HF (Cmc21) by DFT (PBE) → unit cell volume 94.08 Å³, number of atoms in the cell 8, volume per atom 11.76 Å³
NbCrPt6 (P-6m2) by HISS → unit cell volume 121.6 Å³, number of atoms in the cell 8, volume per atom 15.20 Å³
PtSi15O32 (C2/m) by r²SCAN0 → unit cell volume (Z = 2) 755.5 Å³
YHfN2 (Fd-3m) by DFT (r2SCAN) → unit cell volume (Z = 16) 824.3 Å³
Nb8Te3S (I4mm) by r²SCAN+rVV10+SOC → unit cell volume 506.4 Å³, number of atoms in the cell 24
Nb2CO2 (R-3m) by r²SCAN+rVV10 → unit cell volume (hexagonal axes) 178.9 Å³, number of formula units Z 3, volume per atom 11.93 Å³
TbB2 (P6/mmm) by DFT (r2SCAN) → unit cell volume 36.87 Å³, number of atoms in the cell 3
Ta2NbSiC4 (P3m1) by DFT (r2SCAN) → unit cell volume 105.6 Å³, number of formula units Z 1
Hf2Br6Cl (P-1) by vdW-DF-cx → unit cell volume 545.0 Å³, number of formula units Z 2
Mo4S5Se3 (Pm) by GFN1-xTB (tight binding) (remark: doubtful: it relaxed to a cell whose proportions differ from the given one's by over 8%) → unit cell volume 224.6 Å³, number of formula units Z 1
CoPdSi (F-43m) by r²SCAN+rVV10 → unit cell volume 161.0 Å³, number of formula units Z 4
NiPd2Zn (P4/mmm) by DFT (r2SCAN) → unit cell volume 53.76 Å³, number of atoms in the cell 4
Pb2PoS (P63/mmc) by r²SCAN+rVV10 → unit cell volume 250.5 Å³, number of formula units Z 2, volume per atom 31.31 Å³
Tl2TeS2 (Pnnm) by DFT (PBE) → unit cell volume (10 atoms) 291.2 Å³
GeSi2O6 (C2) by DFT (PBEsol) → unit cell volume 234.8 Å³, number of atoms in the cell 18
Na4LiInO4 (C2) by DFT (r2SCAN) → unit cell volume (Z = 2) 287.1 Å³, volume per atom 14.35 Å³
PbVO2(SeO3)F (Pbca) by r²SCAN+D4 → unit cell volume (72 atoms) 1034 Å³
SrGe2Sb2 (R-3m) by mBEEF → unit cell volume (hexagonal axes) 420.7 Å³, number of formula units Z 3
GaAl3As3Sb (P3m1) by SCAN → unit cell volume 194.6 Å³, number of atoms in the cell 8
Ag2CuPTe4 (I-4) by r²SCAN+rVV10 → unit cell volume 451.2 Å³, number of atoms in the cell 16
rhombohedral Al4C3 (R-3m) by PET-MAD-S 1.6+D3(BJ) (machine-learned potential) → unit cell volume (hexagonal axes) 239.1 Å³, number of atoms in the cell 21
InGaP2 (Cm) by PET-OMat-S+D3(BJ) (machine-learned potential) → unit cell volume (24 atoms) 546.2 Å³
GaIn5N6 (Amm2) by PET-MAD-S 1.6 (machine-learned potential) → unit cell volume 339.6 Å³, number of formula units Z 2
IrCu3 (I4/mmm) by DFT (r2SCAN) → unit cell volume 98.24 Å³, number of atoms in the cell 8